Calculated properties

* ScMgZn<sub>4</sub> (space group F-43m): r2SCAN single-crystal elastic constant C11 124 GPa, single-crystal elastic constant C12 62.7 GPa, single-crystal elastic constant C44 63.8 GPa
* CaRu<sub>2</sub>GeAs (space group I4mm): r2SCAN single-crystal elastic constant C11 220 GPa, single-crystal elastic constant C12 86.6 GPa, single-crystal elastic constant C13 72.2 GPa, single-crystal elastic constant C33 150 GPa, single-crystal elastic constant C44 51.7 GPa, single-crystal elastic constant C66 94.3 GPa
* Ca<sub>2</sub>YPt<sub>3</sub> (space group Cmmm): r2SCAN single-crystal elastic constant C44 36.5 GPa, single-crystal elastic constant C55 36.7 GPa, single-crystal elastic constant C66 33.2 GPa
* LaFe<sub>2</sub>P<sub>2</sub> (space group I4/mmm): r2SCAN single-crystal elastic constant C11 191 GPa, single-crystal elastic constant C12 55.2 GPa, single-crystal elastic constant C13 67.2 GPa, single-crystal elastic constant C33 119 GPa, single-crystal elastic constant C44 53.4 GPa, single-crystal elastic constant C66 78.7 GPa
* Cu4In3AlSe8 (space group P1): r2SCAN single-crystal elastic constant C44 22.5 GPa, single-crystal elastic constant C55 35.0 GPa, single-crystal elastic constant C66 35.3 GPa, single-crystal elastic constant C14 -0.4 GPa, single-crystal elastic constant C15 0.2 GPa, single-crystal elastic constant C16 0.1 GPa
* IrB<sub>3</sub> (space group P-6m2): r2SCAN single-crystal elastic constant C11 420 GPa, single-crystal elastic constant C12 197 GPa, single-crystal elastic constant C13 221 GPa, single-crystal elastic constant C33 692 GPa, single-crystal elastic constant C44 135 GPa
* BiSbS<sub>3</sub> (space group Pnma): r2SCAN+rVV10 single-crystal elastic constant C11 45.3 GPa, single-crystal elastic constant C12 25.5 GPa, single-crystal elastic constant C13 23.8 GPa, single-crystal elastic constant C22 88.0 GPa, single-crystal elastic constant C23 19.3 GPa, single-crystal elastic constant C33 29.7 GPa
* Fe<sub>3</sub>Rh<sub>2</sub>Pd (space group P4/mmm): r2SCAN single-crystal elastic constant C11 292 GPa, single-crystal elastic constant C12 111 GPa, single-crystal elastic constant C13 180 GPa, single-crystal elastic constant C33 232 GPa, single-crystal elastic constant C44 90.8 GPa, single-crystal elastic constant C66 70.3 GPa
* Dy<sub>2</sub>Ni<sub>3</sub>Si<sub>5</sub> (space group Ibam): r2SCAN single-crystal elastic constant C11 246 GPa, single-crystal elastic constant C12 113 GPa, single-crystal elastic constant C13 96.0 GPa, single-crystal elastic constant C22 240 GPa, single-crystal elastic constant C23 90.8 GPa, single-crystal elastic constant C33 232 GPa
* La<sub>2</sub>Ga<sub>2</sub>Al<sub>5</sub> (space group P4/mmm): r2SCAN single-crystal elastic constant C11 130 GPa, single-crystal elastic constant C12 45.5 GPa, single-crystal elastic constant C13 40.7 GPa, single-crystal elastic constant C33 132 GPa, single-crystal elastic constant C44 53.2 GPa, single-crystal elastic constant C66 61.4 GPa
* Y<sub>3</sub>GeO<sub>7</sub> (space group C222<sub>1</sub>): r2SCAN and HSE06 single-crystal elastic constant C44 105 GPa, single-crystal elastic constant C55 107 GPa, single-crystal elastic constant C66 72.6 GPa
* La<sub>2</sub>NiB<sub>10</sub> (space group Pbam): r2SCAN single-crystal elastic constant C44 136 GPa, single-crystal elastic constant C55 138 GPa, single-crystal elastic constant C66 193 GPa
* Rb<sub>2</sub>NaNbS<sub>4</sub> (space group P-1): r2SCAN+rVV10 single-crystal elastic constant C44 10.2 GPa, single-crystal elastic constant C55 9.7 GPa, single-crystal elastic constant C66 7.8 GPa, single-crystal elastic constant C14 -0.6 GPa, single-crystal elastic constant C15 -1.5 GPa, single-crystal elastic constant C16 -1.3 GPa
* Gd<sub>2</sub>Cu<sub>2</sub>O<sub>2</sub>SeS (space group P4mm): r2SCAN single-crystal elastic constant C11 193 GPa, single-crystal elastic constant C12 51.7 GPa, single-crystal elastic constant C13 60.5 GPa, single-crystal elastic constant C33 121 GPa, single-crystal elastic constant C44 30.4 GPa, single-crystal elastic constant C66 48.4 GPa
* Hf<sub>2</sub>Ir<sub>6</sub>B (space group Fm-3m): r2SCAN single-crystal elastic constant C11 496 GPa, single-crystal elastic constant C12 201 GPa, single-crystal elastic constant C44 172 GPa
* CaMgGa (space group Pmmn): r2SCAN single-crystal elastic constant C44 37.8 GPa, single-crystal elastic constant C55 32.7 GPa, single-crystal elastic constant C66 45.0 GPa